Simulation summary

r2SCAN+rVV10 predicts that VOBr (vanadium(III) oxybromide) [Pmmn] has a largest atomic moment of 1.49 μB, a magnetisation of 0.00 T and a lead of parallel spins over the best other order of -14 meV per magnetic atom.
r2SCAN+U predicts that LiMn2O4 (lithium manganese oxide) [C2/m] has a largest atomic moment of 4.06 μB, a magnetisation of 1.24 T and a lead of parallel spins over the best other order of 9 meV per magnetic atom.
r2SCAN+U gives La2NiCoO6 (lanthanum nickel cobalt oxide) [P-1] a largest atomic moment of 2.77 μB and a magnetisation of 0.50 T.
r2SCAN+U predicts that KCrCl3 (potassium chromium chloride) [Cc] has a largest atomic moment of 3.45 μB, a magnetisation of 0.00 T and a lead of parallel spins over the best other order of -11 meV per magnetic atom.
DFT (r2SCAN) gives CdFeInS4 [P3m1] a largest atomic moment of 3.49 μB, a magnetisation of 0.00 T and a lead of parallel spins over the best other order of -276.4 meV per magnetic atom.
r2SCAN+U predicts that Cs3Fe2O5 (cesium iron oxide) [C2] has a largest atomic moment of 3.40 μB, a magnetisation of 0.00 T and a lead of parallel spins over the best other order of -119 meV per magnetic atom.
DFT (r2SCAN) predicts that Mn4FeSb5 [C2/c] has a largest atomic moment of 3.82 μB, a magnetisation of 0.96 T, a size of the spin polarisation at Fermi level of 6 % and a lead of parallel spins over the best other order of 67 meV per magnetic atom.
r2SCAN+rVV10 gives the Fe-Rh-Sn compound Fe3Rh2Sn [P-3m1] a largest atomic moment of 3.25 μB, a magnetisation of 1.42 T, a size of the spin polarisation at Fermi level of 43 % and a lead of parallel spins over the best other order of 33 meV per magnetic atom.
DFT (r2SCAN) gives Co8Ge (cobalt germanide) [I4/mmm] a largest atomic moment of 1.89 μB, a magnetisation of 1.65 T, a size of the spin polarisation at Fermi level of 57 % and a lead of parallel spins over the best other order of 216 meV per magnetic atom.
DFT (r2SCAN) gives WCl4 (tungsten tetrachloride) [Cmmm] a largest atomic moment of 0.93 μB, a magnetisation of 0.00 T and a lead of parallel spins over the best other order of -87 meV per magnetic atom.
r2SCAN+U+rVV10 predicts that Na3MnThCl9 (sodium manganese thorium chloride) [P321] has a largest atomic moment of 4.49 μB, a magnetisation of 0.00 T and a lead of parallel spins over the best other order of -26 meV per magnetic atom.
r2SCAN+U gives Ba3Fe4MoO12 [P1] a largest atomic moment of 3.66 μB, a magnetisation of 0.00 T and a lead of parallel spins over the best other order of -314 meV per magnetic atom.
r2SCAN+U predicts that Li2FeO3 (lithium iron oxide) [Immm] has a largest atomic moment of 3.35 μB, a magnetisation of 0.00 T, a size of the spin polarisation at Fermi level of 0.0 % and a lead of parallel spins over the best other order of -14 meV per magnetic atom.
DFT (r2SCAN) predicts that Co5Mn3Te8 [P-4m2] has a largest atomic moment of 4.32 μB, a magnetisation of 0.00 T and a lead of parallel spins over the best other order of -160 meV per magnetic atom.
DFT (PBE) predicts that Cs5GdTe4 (cesium gadolinium telluride) [P-4m2] has a largest atomic moment of 6.96 μB, a magnetisation of 0.13 T and a lead of parallel spins over the best other order of 0.0 meV per magnetic atom.
DFT (r2SCAN) predicts that NpCuPO [P4/nmm] has a largest atomic moment of 2.81 μB, a magnetisation of 0.00 T, a size of the spin polarisation at Fermi level of 0.0 % and a lead of parallel spins over the best other order of -7 meV per magnetic atom.
r2SCAN+U+rVV10 predicts that KCr2F6 (potassium chromium fluoride) [I-4m2] has a largest atomic moment of 3.08 μB, a magnetisation of 0.00 T and a lead of parallel spins over the best other order of -12 meV per magnetic atom.
DFT (r2SCAN) predicts that Ca2YbTaO6 (calcium ytterbium tantalum oxide) [P21/c] has a largest atomic moment of 0.94 μB and a magnetisation of 0.00 T.
DFT (r2SCAN) predicts that Ti5FeSb2 [I4/mcm] (remark: the magnetic order is undecided) has a largest atomic moment of 2.29 μB, a magnetisation of 0.21 T, a size of the spin polarisation at Fermi level of 17 % and a lead of parallel spins over the best other order of 2 meV per magnetic atom.
DFT (r2SCAN) predicts that Mn3Co6Ge2Si [P-3m1] has a largest atomic moment of 3.18 μB, a magnetisation of 1.29 T, a size of the spin polarisation at Fermi level of 92 % and a lead of parallel spins over the best other order of 102 meV per magnetic atom.
hybrid DFT (HSE06) gives YCr2Se4 (yttrium chromium selenide) [C2/m] a largest atomic moment of 3.36 μB, a magnetisation of 0.50 T and a lead of parallel spins over the best other order of 23 meV per magnetic atom.
DFT (r2SCAN) predicts that GdLuCu2Ge2 (gadolinium lutetium copper germanide) [P3m1] has a largest atomic moment of 7.07 μB, a magnetisation of 0.00 T, a size of the spin polarisation at Fermi level of 0.0 % and a lead of parallel spins over the best other order of 0.0 meV per magnetic atom.
DFT (r2SCAN) predicts that the Fe-Ir compound Fe5Ir3 [Im-3m] has a largest atomic moment of 3.26 μB, a magnetisation of 2.03 T, a size of the spin polarisation at Fermi level of 43 % and a lead of parallel spins over the best other order of 59 meV per magnetic atom.
r2SCAN+U gives Fe2MoO4 (molybdenum ferrite) [I41/a] a largest atomic moment of 3.44 μB, a magnetisation of 0.86 T and a lead of parallel spins over the best other order of -98 meV per magnetic atom. Experimentally, Fe2MoO4 (inverse spinel, Fd-3m) has a saturation moment per atom of 0.0257 μB (0 K).